First-principles data

[r²SCAN] Sc4NiGe3 (Pmm2): CIE L* = 72, colour parameter a* = 3, CIE b* = 0.00, C* = 3
[r²SCAN] AgAu3Zn4 (R-3m): CIE L* = 84, colour parameter a* = 4, CIE b* = 2, C* = 4
[r²SCAN] ScHfRh2 (P4/mmm): CIE L* = 68, colour parameter a* = 10, CIE b* = 9, C* = 13
[r²SCAN] Zr2B (C2/m): CIE L* = 80, colour parameter a* = 0.00, CIE b* = 6, C* = 6
[r²SCAN] LaZn2AlGe (P4/nmm): CIE L* = 79, colour parameter a* = 0.00, CIE b* = 0.00, C* = 0.00
[r²SCAN] Sr2IrGa3 (P63/mmc): CIE L* = 76, colour parameter a* = -3, CIE b* = 3, C* = 4
[r²SCAN] ScAu3Zn2 (P-3m1): CIE L* = 83, colour parameter a* = 1, CIE b* = 7, C* = 7
[r²SCAN] Ba2MgIn4Al3 (P-4m2): CIE L* = 81, colour parameter a* = 1, CIE b* = -3, C* = 3
[r²SCAN] BaCu2Sn2 (C2/m): CIE L* = 76, colour parameter a* = -3, CIE b* = 2, C* = 4
[r²SCAN] TiP2 (Pnma): CIE L* = 77, colour parameter a* = -2, CIE b* = -1, C* = 2
[r²SCAN] Sc2GeTe (R-3m): CIE L* = 70, colour parameter a* = 4, CIE b* = 0.00, C* = 4
[r²SCAN] Ca2LaAg3 (P4/mmm): CIE L* = 79, colour parameter a* = -4, CIE b* = 7, C* = 8
[r2SCAN+rVV10] K8CaTe6 (I-42m): CIE L* = 39, colour parameter a* = 4, CIE b* = -8, C* = 9
[r²SCAN] FeCoRh4Ga2 (P4/mmm): CIE L* = 78, colour parameter a* = 0.00, CIE b* = -1, C* = 1
[r²SCAN] Mo2Rh5Pt (Amm2): CIE L* = 86, colour parameter a* = 0.00, CIE b* = -4, C* = 4
[r²SCAN] Ti2IrN (R-3m): CIE L* = 81, colour parameter a* = 3, CIE b* = 2, C* = 3
[r²SCAN] MgPd2In (P4/mmm): CIE L* = 79, colour parameter a* = 6, CIE b* = 18, C* = 19
[r²SCAN] LaPtAg2 (Cmcm): CIE L* = 77, colour parameter a* = 2, CIE b* = 6, C* = 6
[r²SCAN] ZrPd5In4 (P4/mmm): CIE L* = 77, colour parameter a* = 7, CIE b* = 9, C* = 11
[r2SCAN+rVV10] CaHfSb2 (R3m): CIE L* = 66, colour parameter a* = 0.00, CIE b* = -3, C* = 3
[r2SCAN+rVV10] Rh2AsTe (P4mm): CIE L* = 76, colour parameter a* = -5, CIE b* = -3, C* = 6
[r2SCAN+U] FeRu2O6 (P42/mnm): CIE L* = 67, colour parameter a* = -2, CIE b* = 3, C* = 4
[r²SCAN] ZrTi4N6 (Cmcm): CIE L* = 59, colour parameter a* = -6, CIE b* = -11, C* = 13
[r²SCAN] Ba3Mg4In2 (C2/m): CIE L* = 75, colour parameter a* = 6, CIE b* = -2, C* = 6
[r²SCAN] SrCaAuSn (F-43m): CIE L* = 76, colour parameter a* = 1, CIE b* = -3, C* = 3
[r²SCAN] ScPd (Pnma): CIE L* = 76, colour parameter a* = 2, CIE b* = 13, C* = 13
[r²SCAN] Sc3NiGe3 (C2/m): CIE L* = 72, colour parameter a* = 0.00, CIE b* = 1, C* = 1
[r²SCAN] Hf3NbN (Pm-3m): CIE L* = 78, colour parameter a* = 1, CIE b* = 6, C* = 6
[r²SCAN] LaSc3Al8 (P3m1): CIE L* = 81, colour parameter a* = 1, CIE b* = 0.00, C* = 1
[r2SCAN+rVV10] TaNbCTe2 (P3m1): CIE L* = 70, colour parameter a* = 0.00, CIE b* = -6, C* = 6
[r²SCAN] TbCd2 (P6/mmm): CIE L* = 75, colour parameter a* = 7, CIE b* = 6, C* = 10
[r²SCAN] Ba2RhCuGa6 (R-3m): CIE L* = 81, colour parameter a* = -2, CIE b* = 3, C* = 3